Computed values

KF·2H2O in Pmc2_1, No. 26, Cl_{O}, site 2a at 0 0.3 0.29, in the growth that favours it most
functional: r2SCAN+rVV10 with HSE06 band edges
formation energy with Fermi level in mid gap: 2.04 eV

ordered W0.5Mo0.5Se2 in Cmm2, No. 35, v_{Mo}, in the growth that favours it most
functional: r2SCAN+rVV10 with HSE06 band edges
remark: further charges may be stable
formation energy with Fermi level in mid gap: 3.11 eV